DFT results

ScTi2Ru3 (space group Cmmm) was studied in r2SCAN, where its conventional cell volume equals 179.9 Å³ and its number of atoms in the cell equals 12.
Within PBEsol, ordered Ba0.5Ca0.5PtO3 (space group Amm2, no. 38) is found to have a volume of the conventional unit cell (20 atoms) of 248.1 Å³ and a volume per atom of 12.40 Å³.